Computed values

1. Cs2TlNiF6 (Fm-3m): RPBE (remark: another spin order may be lower) total spin moment 1.0 μB/formula unit
2. Cd3HgMn2Te6 (P3m1): DFT (LDA) (remark: not the ground state) total spin moment per formula unit 10.00 μB
3. aluminum telluride AlTe (P6_3/mmc): r²SCAN+rVV10 magnetic moment 0.00 μB per formula unit
4. niobium nickel germanide Nb4Ni3Ge7 (F222): DFT-r2SCAN net moment 0.00 μB/formula unit
5. Nb2MnSi2 (P4/mbm): DFT-r2SCAN total spin moment 0.00 μB/formula unit
6. YAgSn (P63mc): DFT-r2SCAN net moment per formula unit 0.00 μB
7. copper zinc oxide Cu2ZnO4 (I4_1/amd): r²SCAN+U magnetic moment per formula unit 0.00 μB
8. titanium niobium nitride Ti3NbN4 (Pm-3m): DFT-r2SCAN magnetic moment 0.00 μB per formula unit